Calculated properties

r²SCAN+rVV10 predicts that In$_{2}$SbAs (space group P4$_{1}$2$_{1}$2) has a unit cell volume of 526.9 Å³, a number of atoms in the cell of 16 and a volume per atom of 32.93 Å³.